Tl2CrPuS4 (space group P2/m) by HSE06 hybrid DFT => computed Eg 0.3 eV
La6UO12 (space group R-3), under biaxial strain of +1.5% in the (0001) plane by HISS => computed Eg 4.6 eV
C11H15BO3 (space group P-1) by HSE06 hybrid DFT => computed Eg 4.3 eV
Y3Ir3Si (space group C2/m) by r2SCAN meta-GGA => computed Eg 0.0 eV
AlVO3 (space group P-1) by HSE06 hybrid DFT => computed Eg 2.9 eV
ZrPb3O8 (space group C222) by GGA-PBEsol => computed Eg 0.8 eV
K6NaMg7H8F13 (space group Cm) by TASK => computed Eg 6.4 eV
Mg3Sc (space group P63/mmc) by HSE06 hybrid DFT => computed Eg 0.0 eV
Pt2Ga (space group Fm-3m) by r2SCAN meta-GGA => computed Eg 0.0 eV
SrRhBi (space group P21/m), (010) facet, film 11.3 angstroms in thickness by HSE06 hybrid DFT => computed Eg 0.0 eV
NaAlTeS (space group Cc) by r2SCAN+rVV10 => computed Eg 3.3 eV
Al5N3O3 (space group Pmm2) by LC-ωPBE => computed Eg 10.5 eV
SrCdZnSi2 (space group I-4m2) by r2SCAN meta-GGA => computed Eg 0.0 eV
B2 NiMn, +2% uniaxial deformation along [001] by HSE06 hybrid DFT => computed Eg 0.0 eV; vs experiment: unstrained NiMn (L1_0, P4/mmm): band gap 0 eV (a metal, no gap)
LaBrClI (space group Pm), 3/3 superlattice by DSH => computed Eg 4.8 eV
AgCu2AuSn2 (space group I4mm), +1.8% shear strain between [110] and [001] by r2SCAN meta-GGA => computed Eg 0.0 eV
BaLa2In2Se7 (space group Pbam), on the r2SCAN+rVV10 structure by HISS => computed Eg 1.9 eV
ordered TiSSe0.5Te0.5 (space group P3m1) by HSE06 hybrid DFT => computed Eg 0.0 eV
CsKLiSb (space group R3m) by SCAN+rVV10 => computed Eg 0.6 eV
1T-Ta2CS2 (space group P-3m1) by HSE06 hybrid DFT => computed Eg 0.0 eV
K2Zn2Mo3O12 (space group P21/c) by r2SCAN meta-GGA => computed Eg 3.9 eV
SrBr2 (strontium bromide) (space group Pnma) by HSE06 hybrid DFT => computed Eg 5.7 eV
Hf2SnC MAX phase (space group P63/mmc) by HSE06 hybrid DFT => computed Eg 0.0 eV
CdSiN2 (space group I-42d), pressure: 15 GPa by GLLB-SC => computed Eg 3.5 eV
Sr16PdSn7O32 (space group P-1) by r2SCANh => computed Eg 3.2 eV
MoNb5N6 (space group P-62m) by GGA-PBEsol => computed Eg 0.0 eV
zircon-type yttrium arsenate by HSE06 hybrid DFT => computed Eg 6.1 eV
ScPb2BiO6 (space group P21/c), (010) facet, film 8.8 angstroms in thickness by DFT-LDA => computed Eg 1.1 eV
φ-AgIn2, pressure: 0.5 GPa by GGA-PBEsol => computed Eg 0.0 eV; vs experiment: AgIn2 (C16, I4/mcm) at ambient pressure: band gap 0 eV (a metal, no gap)
Ta2V0.25Fe0.75O6 (space group P42/mnm), random alloy by HSE06 hybrid DFT => computed Eg 1.6 eV
rhombohedral silver tantalate (space group R3c), r2SCAN-optimized structure by G0W0@HSE06 => computed Eg 4.0 eV
Hf2InTe4 (space group P2/m), +2% uniaxial deformation along [010] by GGA-PBEsol => computed Eg 0.0 eV